Calculated properties

At the r2SCAN level, hexagonal ZrCrSi (P-62m, no. 189) shows a unit cell volume of 145.3 Å³ and a number of formula units Z of 3.

At the MACE-MPA-0 (machine-learned potential) level, low cristobalite (SiO2) shows a unit cell volume (Z = 4) of 186.1 Å³.

At the r2SCAN+rVV10 level, orthorhombic CuHgBe2GaTe5 (C2221, no. 20) shows a unit cell volume of 1057 Å³, a number of atoms in the cell of 40 and a volume per atom of 26.43 Å³.

At the r2SCAN level, hexagonal Ba2Mg12Ag7 (P-6, no. 174) shows a unit cell volume (21 atoms) of 483.6 Å³.